Calculated properties

tetragonal perovskite TiSnO3 (P4mm)
functional: r²SCAN
in-plane (ab) electron effective mass: 0.88 m₀